Formula & Space group & Theory & Result \\
\hline
RbPaI6 & C2/m & r²SCAN+rVV10 & average Rb Bader charge 0.87 e; average Pa Bader charge 2.14 e; average I Bader charge -0.50 e \\
HBO2 & P21/c & r²SCAN+rVV10 & average H Bader charge 0.67 e; average B Bader charge 2.44 e; average O Bader charge -1.55 e \\